Computed values

According to r2SCAN, Ti6MnCo5 (space group Immm) has a stiffness coefficient c44 of 86.6 GPa, a stiffness coefficient c55 of 92.4 GPa and a stiffness coefficient c66 of 86.2 GPa. According to r²SCAN+rVV10, CaSb2F8 (space group C2/m) has a stiffness coefficient c46 of 8.4 GPa. At the r2SCAN level, Ag6Mo10O33 (space group P-1) shows a stiffness coefficient c45 of 0.0 GPa, a stiffness coefficient c46 of -6.5 GPa and a stiffness coefficient c56 of -3.4 GPa. At the r²SCAN+U level, Zn2NiTeO6 (space group C2/c) (remark: elastically unstable) shows a stiffness coefficient c46 of -39.8 GPa. At the r2SCAN level, Mn2Ni3Pt2 (space group C2/m) shows a stiffness coefficient c44 of 116 GPa, a stiffness coefficient c55 of 73.3 GPa, a stiffness coefficient c66 of 108 GPa, a stiffness coefficient c15 of -22.2 GPa, a stiffness coefficient c25 of 0.2 GPa and a stiffness coefficient c35 of 33.1 GPa. At the r2SCAN level, Pd13S2 (space group P-1) shows a stiffness coefficient c44 of 19.3 GPa, a stiffness coefficient c55 of 29.8 GPa, a stiffness coefficient c66 of 24.6 GPa, a stiffness coefficient c14 of -13.2 GPa, a stiffness coefficient c15 of 5.1 GPa and a stiffness coefficient c16 of 0.2 GPa. At the r2SCAN level, La3YGe2C (space group Immm) shows a stiffness coefficient c11 of 147 GPa, a stiffness coefficient c12 of 24.3 GPa, a stiffness coefficient c13 of 37.4 GPa, a stiffness coefficient c22 of 121 GPa, a stiffness coefficient c23 of 30.3 GPa and a stiffness coefficient c33 of 128 GPa. According to r2SCAN, CoInGa2 (space group Cmcm) has a stiffness coefficient c11 of 110 GPa, a stiffness coefficient c12 of 86.6 GPa, a stiffness coefficient c13 of 92.1 GPa, a stiffness coefficient c22 of 200 GPa, a stiffness coefficient c23 of 42.1 GPa and a stiffness coefficient c33 of 172 GPa. At the r²SCAN+rVV10 level, CsHoSiS4 (space group P2_12_12_1) shows a stiffness coefficient c44 of 12.0 GPa, a stiffness coefficient c55 of 6.9 GPa and a stiffness coefficient c66 of 17.5 GPa. According to r2SCAN, GaAsO4 (space group I-4) has a stiffness coefficient c16 of 0.0 GPa. According to r²SCAN+U, BaNi2V2O8 (space group R-3) has a stiffness coefficient c11 of 185 GPa, a stiffness coefficient c12 of 78.6 GPa, a stiffness coefficient c13 of 47.8 GPa, a stiffness coefficient c33 of 68.8 GPa, a stiffness coefficient c44 of 49.9 GPa and a stiffness coefficient c14 of -8.6 GPa. According to r2SCAN, Mg2InGa6 (space group Immm) has a stiffness coefficient c44 of 40.7 GPa, a stiffness coefficient c55 of 12.9 GPa and a stiffness coefficient c66 of 20.7 GPa. At the r²SCAN+rVV10 level, PdNF (space group P-1) shows a stiffness coefficient c44 of 48.0 GPa, a stiffness coefficient c55 of 9.0 GPa, a stiffness coefficient c66 of 18.7 GPa, a stiffness coefficient c14 of 0.6 GPa, a stiffness coefficient c15 of 2.6 GPa and a stiffness coefficient c16 of -11.2 GPa. According to r²SCAN+U, AlVW2O8 (space group P2/c) has a stiffness coefficient c44 of 115 GPa, a stiffness coefficient c55 of 137 GPa, a stiffness coefficient c66 of 93.7 GPa, a stiffness coefficient c15 of 6.8 GPa, a stiffness coefficient c25 of -21.8 GPa and a stiffness coefficient c35 of -18.3 GPa. According to r²SCAN+rVV10, ScSe2S (space group Cmcm) has a stiffness coefficient c11 of 166 GPa, a stiffness coefficient c12 of 10.7 GPa, a stiffness coefficient c13 of 99.4 GPa, a stiffness coefficient c22 of 76.3 GPa, a stiffness coefficient c23 of 10.6 GPa and a stiffness coefficient c33 of 166 GPa. At the r2SCAN level, hydroboracite (CaMgB6O8(OH)6·3H2O) shows a stiffness coefficient c44 of 27.2 GPa, a stiffness coefficient c55 of 31.3 GPa, a stiffness coefficient c66 of 39.0 GPa, a stiffness coefficient c15 of -10.2 GPa, a stiffness coefficient c25 of 8.1 GPa and a stiffness coefficient c35 of -7.0 GPa. At the r2SCAN level, ZrRuIrZn (space group Pmmm) shows a stiffness coefficient c44 of 105 GPa, a stiffness coefficient c55 of 113 GPa and a stiffness coefficient c66 of 93.0 GPa. According to r2SCAN, Zr3RhN (space group Cmcm) has a stiffness coefficient c11 of 262 GPa, a stiffness coefficient c12 of 142 GPa, a stiffness coefficient c13 of 117 GPa, a stiffness coefficient c22 of 251 GPa, a stiffness coefficient c23 of 115 GPa and a stiffness coefficient c33 of 282 GPa. According to r²SCAN+rVV10, Bi2Ge3Te6 (space group R-3m) has a stiffness coefficient c11 of 87.6 GPa, a stiffness coefficient c12 of 17.6 GPa, a stiffness coefficient c13 of 22.0 GPa, a stiffness coefficient c33 of 47.8 GPa, a stiffness coefficient c44 of 27.0 GPa and a stiffness coefficient c14 of -12.2 GPa. According to r2SCAN, Sr5Ge2 (space group C2/c) has a stiffness coefficient c44 of 19.4 GPa, a stiffness coefficient c55 of 19.1 GPa, a stiffness coefficient c66 of 13.6 GPa, a stiffness coefficient c15 of 2.2 GPa, a stiffness coefficient c25 of -3.2 GPa and a stiffness coefficient c35 of 3.9 GPa. At the r²SCAN+rVV10 level, CH4Co2O7P2 (space group C2/c) shows a stiffness coefficient c11 of 131 GPa, a stiffness coefficient c12 of 53.8 GPa, a stiffness coefficient c13 of 57.7 GPa, a stiffness coefficient c22 of 118 GPa, a stiffness coefficient c23 of 63.9 GPa and a stiffness coefficient c33 of 135 GPa. At the r²SCAN+U level, SrCr(AsO4)2 (space group C2/m) shows a stiffness coefficient c46 of -13.6 GPa. At the r2SCAN level, Ta3Nb2W4 (space group C2/m) shows a stiffness coefficient c44 of 59.7 GPa, a stiffness coefficient c55 of 97.1 GPa, a stiffness coefficient c66 of 67.5 GPa, a stiffness coefficient c15 of 0.1 GPa, a stiffness coefficient c25 of 4.3 GPa and a stiffness coefficient c35 of 0.2 GPa. According to r2SCAN, HfTa2NbC4 (space group P2/m) has a stiffness coefficient c11 of 594 GPa, a stiffness coefficient c12 of 152 GPa, a stiffness coefficient c13 of 180 GPa, a stiffness coefficient c22 of 595 GPa, a stiffness coefficient c23 of 181 GPa and a stiffness coefficient c33 of 562 GPa. At the r2SCAN level, BaCuF5 (space group Immm) shows a stiffness coefficient c11 of 87.0 GPa, a stiffness coefficient c12 of 39.3 GPa, a stiffness coefficient c13 of 28.3 GPa, a stiffness coefficient c22 of 144 GPa, a stiffness coefficient c23 of 23.5 GPa and a stiffness coefficient c33 of 82.9 GPa. At the r2SCAN level, Ca2Pt3InGe4 (space group P-4m2) shows a stiffness coefficient c11 of 134 GPa, a stiffness coefficient c12 of 72.2 GPa, a stiffness coefficient c13 of 93.2 GPa, a stiffness coefficient c33 of 158 GPa, a stiffness coefficient c44 of 24.9 GPa and a stiffness coefficient c66 of 18.8 GPa. According to r2SCAN, IrP2 (space group P21/c) has a stiffness coefficient c46 of -32.1 GPa. At the r2SCAN level, Ta4AlC2 (space group Cmcm) shows a stiffness coefficient c44 of 105 GPa, a stiffness coefficient c55 of 165 GPa and a stiffness coefficient c66 of 193 GPa. According to r2SCAN, Ti3RuO8 (space group Immm) has a stiffness coefficient c11 of 437 GPa, a stiffness coefficient c12 of 152 GPa, a stiffness coefficient c13 of 206 GPa, a stiffness coefficient c22 of 505 GPa, a stiffness coefficient c23 of 32.4 GPa and a stiffness coefficient c33 of 472 GPa. At the r²SCAN+rVV10 level, C13H16Br2Zr (space group P-1) shows a stiffness coefficient c24 of 1.3 GPa, a stiffness coefficient c25 of 2.1 GPa, a stiffness coefficient c26 of -1.8 GPa, a stiffness coefficient c34 of -0.8 GPa, a stiffness coefficient c35 of -0.9 GPa and a stiffness coefficient c36 of 0.2 GPa. At the r²SCAN+rVV10 level, C12H14Cl2N2Sn (space group P2_1/c) shows a stiffness coefficient c46 of -1.5 GPa. At the r2SCAN level, MgBeSi2As4 (space group I-4) shows a stiffness coefficient c11 of 114 GPa, a stiffness coefficient c12 of 50.1 GPa, a stiffness coefficient c13 of 54.6 GPa, a stiffness coefficient c33 of 115 GPa, a stiffness coefficient c44 of 56.4 GPa and a stiffness coefficient c66 of 52.4 GPa.